First-principles data

BLYP predicts that the (111) surface of NiCd3 in Pm-3m (7.1 Å film) (remark: doubtful) has a WF of 3.7 eV.

r2SCAN shifted to the HSE06 gap gives K2MoAs2O9 in P21/c an absorption threshold for vertical transitions at α = 1 μm⁻¹ of 4.33 eV, a calculated offset of the absorption onset above the band gap of 0.02 eV, an absorption threshold for vertical transitions at α = 10 μm⁻¹ of 4.90 eV, an absorption coefficient at 589 nm from direct transitions of 0.00 per μm and an ideal solar cell efficiency η (thickness L = 0.5 μm, direct absorption) of 0.0 %.

r2SCAN+U and PBEsol+U predicts that h-thulium orthoferrite (remark: signs depend on the cell's orientation) has a d15 of 0.7 pC/N, a d31 of 0.2 pC/N and a d33 of -0.5 pC/N.

r2SCAN gives O₅Si₂Sr in Cmce (T = 600 K) a phonon thermal conductivity (κ_ph) of 3.4 W/m-K, a monoisotopic lattice thermal conductivity of 3.5 W/m-K, a lattice thermal conductivity of a polycrystal with 100 nm grains of 3.0 W/m-K, a phononic thermal diffusivity of 0.97 mm²/s, a volumetric specific heat at constant volume of 3.54 MJ/(m³ K) and a C_v-weighted anharmonic phonon linewidth as % of frequency of 3.3.

r2SCAN gives Al₃La₃NiSi₂ in P6̄2m a ρ × λ (worst axis) of 34.2 ×10⁻¹⁶ Ω m².

r2SCAN predicts that Sr4GeN4 in P21/c has a mean net atomic charge of Sr from Bader analysis of 1.42 e, a mean net atomic charge of Ge from Bader analysis of 1.74 e and a mean net atomic charge of N from Bader analysis of -1.86 e.

r2SCAN gives Al₃Co₄Si in P4/mmm a Si-site V_zz of -0.94 ×10²¹ V/m² and a Si-site field-gradient asymmetry parameter of 0.00.

r2SCAN gives FeMoV₂ in Fm3̄m a cell volume per atom of 13 A^3/atom.

r2SCAN+rVV10 predicts that AuCsKSb in P2₁/m has an E_above_hull of 0.0 meV/atom, an energy of cohesion of 2.69 eV per atom, a density of 5.56 g/cm^3 and a formation enthalpy with spin-orbit coupling of -0.601 eV per atom.

WC gives CoSn₂ (cobalt distannide) in I4/mcm a DOS within ~0.4 eV of E_F of 0.578 states/eV per atom.

r2SCAN gives TiP-type HfP in P63/mmc a real permittivity ε′ at 633 nm of -1.9 and an imaginary part of the dielectric function at 633 nm of 20.

r2SCAN+rVV10 gives the PtRb₂Sb (310) surface in Cmcm a surface energy per unit area of 0.2 J m-2.

r2SCAN predicts that Ca₃Cu₂O₅ in Immm (T = 600 K) has a median free path of the heat carriers of 4.9 nm, a thermal-conductivity-weighted median phonon group velocity of 3.8 km/s and a median heat-carrier lifetime of 1.5 ps.

r2SCAN gives the Mössbauer hyperfine parameters of 119Sn in CoSn₄ in P4/mmm a δ(Sn) relative to CaSnO₃ or SnO₂ of 2.13 mm/s, a QS(Sn) of -1.03 mm/s, a Sn-site V_zz of 11.7 ×10²¹ V/m² and a Sn-site field-gradient asymmetry parameter of 0.63.

r2SCAN+D3(BJ) gives Co₃FeS₄ in I4̄2m (remark: doubtful) a density of 4.424 g/cm^3, a ⟨d_NN⟩ of 2.224 Å, a unit-cell edge length a of 5.175 Å, a c-axis length of 10.12 Å, an average distance d_avg from Fe to the 4 nearest atoms of 2.219 Å and an average distance d_avg from Co to the 4 nearest atoms of 2.233 Å.

HSE06+SOC gives holes in Zr2Pd2AlSb in I-42d a Seebeck coefficient S at T = 600 K and doping concentration 1e+18 cm⁻³ of 705 uV/K, a Seebeck coefficient S at T = 600 K and doping concentration 1e+19 cm⁻³ of 562 uV/K, a Seebeck coefficient S at T = 600 K and doping concentration 1e+20 cm⁻³ of 365 uV/K and a Seebeck coefficient S at T = 600 K and doping concentration 1e+21 cm⁻³ of 172 uV/K.

r2SCAN gives LaNdAl2O6 in Imm2 a nearest-neighbour bond length d(Al–O) of 1.90 Å, a nearest-neighbour bond length d(Nd–O) of 2.42 Å and a nearest-neighbour bond length d(La–O) of 2.44 Å.

HSE06 gives AlGePo in R3̄m a ΔH_f of -0.2 eV per atom.

r2SCAN predicts that CoHfRbS₃ in P2₁/m has a sulfur 3p band centre (filled states only, valence band top at zero) of -3.77 eV.

optPBE-vdW gives CaMoN2 in P63/mmc a minimum optical phonon frequency ω_min at the Γ point (imaginary modes negative) of 113.6 1/cm.

r2SCAN gives YScIn in I4mm an In-site V_zz of -5.26 ×10²¹ V/m², an In-site field-gradient asymmetry parameter of 0.00, a modulus of the indium nuclear quadrupole coupling e²Qq/h of 98.3 MHz and a highest In NQR frequency of 16.4 MHz.

r2SCAN+rVV10 gives a P4/mcc tantalum tetratelluride (100)/R3̄m SrZrN₂(101̄4) junction (remark: this method failed a lab check: work of separation) an interfacial work of separation of 0.571 J m-2.

r2SCAN gives Ge₃Sr₂ in Cmcm (remark: elastically unstable) a second-order elastic constant C11 of 80.0 GPa, a second-order elastic constant C12 of 21.2 GPa, a second-order elastic constant C13 of 29.2 GPa, a second-order elastic constant C22 of 54.5 GPa, a second-order elastic constant C23 of 35.8 GPa and a second-order elastic constant C33 of 81.7 GPa.

r2SCAN gives BCuSSe in I2₁2₁2₁ a calculated derivative of the smallest direct gap with respect to ln V of 1.47 eV and a K of 109 GPa.